Calculated properties

When the sodium chromium fluoride Na2CrF8 [C2/m, #12] is calculated with r2SCAN meta-GGA, the volume of the conventional unit cell is 287.3 Å³ and the number of formula units Z is 2. We ran rev-vdW-DF2 on 1T-HfSe2 [P-3m1] and found that its volume of the conventional unit cell is 75.72 Å³ and its number of formula units Z is 1. We ran r2SCAN+rVV10 on C9H10N4O2 [P-1, #2] and found that its volume of the conventional unit cell is 459.0 Å³ and its number of atoms in the cell is 50. We ran r2SCAN+rVV10 on intermetallic LiBeBi [P6_3mc, #186] and found that its volume of the conventional unit cell (6 atoms) is 109.8 Å³. When LiFe6In3Sb3 [P-6m2] is calculated with SevenNet-0 (machine-learned potential), the volume of the conventional unit cell (Z = 1) is 219.2 Å³. When Y2S2Te [Immm] is calculated with PET-OMAD-S (machine-learned potential), the volume of the conventional unit cell (Z = 2) is 290.9 Å³. When the sodium mercury aluminum sulfide NaHg2AlS4 [I-42m, #121] is calculated with r2SCAN meta-GGA, the volume of the conventional unit cell (16 atoms) is 388.2 Å³. When the zirconium titanium oxide ZrTi4O10 [P-3m1, #164] is calculated with r2SCAN+D3(BJ), the volume of the conventional unit cell is 181.1 Å³, the number of formula units Z is 1 and the volume per atom is 12.07 Å³.